AlGa$_{2}$InSb$_{4}$ (space group C2/m, #12) by LDA → theoretical energy gap 0.00 eV
ZnIn6Sn2 (space group C2/m) by HSE06 → theoretical energy gap 0.00 eV
Zn$_{7}$Ca$_{2}$F$_{18}$ (space group P-1, #2) by r²SCAN → theoretical energy gap 4.90 eV
Ta9NbO25 (space group I-4) by HSE06 → theoretical energy gap 4.39 eV
LiTaTe3O12 (space group P1) by HSE06 → theoretical energy gap 3.49 eV
Al$_{18}$V$_{2}$Mg$_{3}$ (space group Fd-3m, #227) by r²SCAN → theoretical energy gap 0.00 eV
LaCaSe$_{2}$ (space group P4/mmm, #123) by LDA → theoretical energy gap 0.00 eV
10H-ZnS (space group P63mc), -1.6% biaxial strain in the (0001) plane by AM05 → theoretical energy gap 2.17 eV [measured: unstrained ZnS (sphalerite, F-43m): band gap = 3.54 eV (298 K)]
BaGeB$_{2}$Se$_{6}$ (space group P1, #1) by HSE06 → theoretical energy gap 2.68 eV
Tl$_{2}$MgCaBrCl$_{5}$ (space group P1, #1) by HSE06 → theoretical energy gap 4.68 eV
(100)-oriented ordered Si$_{0.5}$Sn$_{0.5}$ surface (space group Pmna, #53), 6.3 Å film with H-terminated surfaces by HSE06 → theoretical energy gap 1.63 eV
SrGaSi (space group P63/mmc) by r²SCAN → theoretical energy gap 0.00 eV
Al$_{4}$IrRh$_{3}$ (space group P4/mmm, #123), P = 5 GPa by HSE06 → theoretical energy gap 0.00 eV
AgLaCa$_{2}$Se$_{4}$ (space group P2/m, #10) by HSE06 → theoretical energy gap 1.76 eV
ScBiTe$_{3}$ (space group Pnma, #62) by HSE06+D3 → theoretical energy gap 1.14 eV
BePo (space group F-43m, #216) by HSE06+D3 → theoretical energy gap 2.07 eV
(101)-oriented InAu$_{4}$Sc$_{5}$ surface (space group P4/mmm, #123), 13.2 Å thick film by r²SCAN → theoretical energy gap 0.00 eV
VBaPO$_{6}$ (space group P312, #149) by HSE06 → theoretical energy gap 2.94 eV
BiMgSrNaTe (space group P4/nmm, #129) by vdW-DF3-opt2 → theoretical energy gap 0.91 eV
As$_{2}$STe$_{2}$ (space group P2/m, #10), with the lattice vectors of Sb$_{2}$STe$_{2}$ by LDA → theoretical energy gap 0.00 eV
VNbO4 (space group P-421m), (100) surface, 9.4 Å film by r²SCAN → theoretical energy gap 0.55 eV
CrTa$_{14}$Ti (space group Cmmm, #65) by r²SCAN → theoretical energy gap 0.00 eV
cuprorivaite (CuCaSi$_{4}$O$_{10}$) by r2SCAN+U → theoretical energy gap 2.96 eV
Eu$_{2}$BN$_{2}$Br (space group R-3m, #166) by HSE06 → theoretical energy gap 1.68 eV